Simulation summary

r²SCAN predicts that CaCu5-type YFe5 (P6/mmm) has a rms displacement at 298 K (Y, c) of 0.091 Å, a rms displacement at 298 K (Y, perpendicular to c) of 0.071 Å, a rms displacement at 298 K (Fe, c) of 0.068 Å and a rms displacement at 298 K (Fe, perpendicular to c) of 0.086 Å.
r²SCAN+rVV10 gives Cu2HgSnTeSe3 (Cm) a rms displacement at 298 K (Sn, a) of 0.112 Å, a rms displacement at 298 K (Sn, b) of 0.116 Å, a rms displacement at 298 K (Sn, c) of 0.109 Å, a rms displacement at 298 K (Te, a) of 0.114 Å, a rms displacement at 298 K (Te, b) of 0.124 Å and a rms displacement at 298 K (Te, c) of 0.121 Å.
r²SCAN gives Y4Zr3O12 (P-1) a rms displacement at 298 K (Y, a) of 0.065 Å, a rms displacement at 298 K (Y, b) of 0.060 Å, a rms displacement at 298 K (Y, c) of 0.063 Å, a rms displacement at 298 K (Zr, a) of 0.057 Å, a rms displacement at 298 K (Zr, b) of 0.058 Å and a rms displacement at 298 K (Zr, c) of 0.066 Å.
r²SCAN+rVV10 predicts that Ca(NH3)2(BH4)2 (Pbcn) has a rms displacement at 298 K (Ca, a) of 0.128 Å, a rms displacement at 298 K (Ca, b) of 0.132 Å, a rms displacement at 298 K (Ca, c) of 0.131 Å, a rms displacement at 298 K (B, a) of 0.148 Å, a rms displacement at 298 K (B, b) of 0.142 Å and a rms displacement at 298 K (B, c) of 0.154 Å.
r²SCAN predicts that Bi6RuO12 (P-1) has a rms displacement at 298 K (Bi, a) of 0.090 Å, a rms displacement at 298 K (Bi, b) of 0.088 Å, a rms displacement at 298 K (Bi, c) of 0.090 Å, a rms displacement at 298 K (Ru, a) of 0.089 Å, a rms displacement at 298 K (Ru, b) of 0.085 Å and a rms displacement at 298 K (Ru, c) of 0.085 Å.
r²SCAN predicts that La3BiO3 (C2/m) has a rms displacement at 298 K (La, a) of 0.087 Å, a rms displacement at 298 K (La, b) of 0.078 Å, a rms displacement at 298 K (La, c) of 0.087 Å, a rms displacement at 298 K (Bi, a) of 0.095 Å, a rms displacement at 298 K (Bi, b) of 0.087 Å and a rms displacement at 298 K (Bi, c) of 0.095 Å.
r²SCAN+U gives SrNiP2O7 (P2_1/c) a rms displacement at 298 K (P, a) of 0.071 Å, a rms displacement at 298 K (P, b) of 0.069 Å, a rms displacement at 298 K (P, c) of 0.070 Å, a rms displacement at 298 K (O, a) of 0.096 Å, a rms displacement at 298 K (O, b) of 0.091 Å and a rms displacement at 298 K (O, c) of 0.094 Å.
r²SCAN predicts that TaCrP (Pnma) has a rms displacement at 298 K (P, a) of 0.057 Å, a rms displacement at 298 K (P, b) of 0.054 Å and a rms displacement at 298 K (P, c) of 0.060 Å.
r²SCAN predicts that Ba3Ge2B6O16 (P-1) has a rms displacement at 298 K (B, a) of 0.078 Å, a rms displacement at 298 K (B, b) of 0.078 Å, a rms displacement at 298 K (B, c) of 0.074 Å, a rms displacement at 298 K (O, a) of 0.095 Å, a rms displacement at 298 K (O, b) of 0.099 Å and a rms displacement at 298 K (O, c) of 0.098 Å.
r²SCAN gives BaSr2MgSi2O8 (P-3m1) a rms displacement at 298 K (Si, c) of 0.058 Å, a rms displacement at 298 K (Si, perpendicular to c) of 0.064 Å, a rms displacement at 298 K (O, c) of 0.088 Å and a rms displacement at 298 K (O, perpendicular to c) of 0.102 Å.
r²SCAN predicts that BaCu(CO3)F2 (Pbcm) has a rms displacement at 298 K (F, a) of 0.136 Å, a rms displacement at 298 K (F, b) of 0.134 Å and a rms displacement at 298 K (F, c) of 0.098 Å.
r²SCAN gives YbAuSb (P6_3mc) a rms displacement at 298 K (Yb, c) of 0.107 Å, a rms displacement at 298 K (Yb, perpendicular to c) of 0.127 Å, a rms displacement at 298 K (Au, c) of 0.217 Å, a rms displacement at 298 K (Au, perpendicular to c) of 0.115 Å, a rms displacement at 298 K (Sb, c) of 0.107 Å and a rms displacement at 298 K (Sb, perpendicular to c) of 0.099 Å.